First-principles data

Within r2SCAN+rVV10, C15H23NO5 (space group P1) is found to have an energy offset between the first and second valence bands of 0.80 eV.
CoHfIrZr (space group F4̄3m) was studied in r2SCAN meta-GGA, where its slope of ln(magnetic moment) vs. ln(volume) equals 1.05 and its inverse volume compressibility equals 177 GPa.
C₇H₇N₅S (space group C2/c) was studied in r2SCAN+rVV10, where its average Bader volume per C atom equals 9.2 Å3, its average Bader volume per H atom equals 5.1 Å3, its average Bader volume per N atom equals 13.4 Å3 and its average Bader volume per S atom equals 31.2 Å3.
Within r2SCAN meta-GGA, BrCLaN₂ (space group P2₁/m) (evaluated at temperature T = 600 K) is found to have a 50% thermal conductivity accumulation frequency of 64 cm-1 and a 90% thermal conductivity accumulation frequency of 143 cm-1.